Computed values

Q: What does r²SCAN+DMFT at 600 K with a fixed double counting give for Co<sub>6</sub>TiGe<sub>6</sub> (P6/mmm)?
A: The relative change in resistivity for a tenfold reduction in the assumed scattering rate is 80 %.

Q: What does r²SCAN give for S<sub>Br</sub> (11-fold site) in hexagonal bromide of Millon's base (1-in-8 replacement)?
A: The calculated energy gap between occupied and unoccupied states is 0.353 eV.

Q: What does r²SCAN give for AlIn<sub>3</sub>P<sub>3</sub>As (Amm2) ((010)-plane biaxial strain: +1.2%)?
A: The lowest zone-center optical phonon frequency (negative if imaginary) is 55.42 cm-1.

Q: What does r²SCAN and r²SCAN+rVV10 give for C<sub>6</sub>H<sub>4</sub>Cu<sub>2</sub>N<sub>2</sub>S<sub>2</sub> (Ama2)?
A: The static relative permittivity is 5.0.

Q: What does r²SCAN give for SnGa<sub>3</sub>Ru<sub>4</sub> (P4/mmm)?
A: The real relative permittivity (n² − k²) at 633 nm is 6.5 and the imaginary permittivity ε″ at 633 nm is 7.5.

Q: What does r²SCAN+rVV10 with HSE06 band edges give for interstitial H in CsPrS2 (R-3m) (in the growth that favours it most)?
A: The ΔE<sub>f</sub>(q = +1) with the Fermi energy at the VBM is -0.20 eV and the ΔE<sub>f</sub>(q = -1) with the Fermi energy at the VBM is 3.98 eV.

Q: What does r²SCAN give for ilmenite-type zinc metagermanate (R-3)?
A: The bulk modulus B<sub>0</sub> is 189 GPa.

Q: What does r²SCAN+U give for TiIn<sub>2</sub>MnO<sub>6</sub> (R3) (T = 300 K)?
A: The 100 × F<sub>cubic</sub>/F<sub>harmonic</sub> at classical thermal displacements is 16, the % of heat-carrying phonon scattering from 4ph processes is 6 and the tunnelling contribution as a percentage of thermal conductivity is 5.

Q: What does r²SCAN give for LaAsS<sub>3</sub> (P2<sub>1</sub>/m)?
A: The calculated direct gap E<sub>g</sub>^dir is 1.82 eV.

Task: estimate the PBEsol result for Nb<sub>3</sub>Ge<sub>2</sub> (P4/mbm).
Answer: mean formation energy of a set of vacancies 1.36 eV

Q: What does r²SCAN shifted to the HSE06 gap + SOC give for Na2PbHf3O8 (R3m)?
A: The real part of the refractive index at 589 nm with the electric field perpendicular to c is 2.03 and the refractive index along the c axis at 589 nm is 1.91.

Task: estimate the r²SCAN result for GaCu<sub>14</sub>Si (Amm2).
Answer: Cu 3d PDOS per atom integrated over occupied states 9.8, occupied Cu 3d band center relative to the Fermi level -3.18 eV, Ga 4s PDOS per atom integrated over occupied states 1.3, occupied Ga 4s band center relative to the Fermi level -7.54 eV, Ga 4p PDOS per atom integrated over occupied states 2.8 and occupied Ga 4p band center relative to the Fermi level -4.71 eV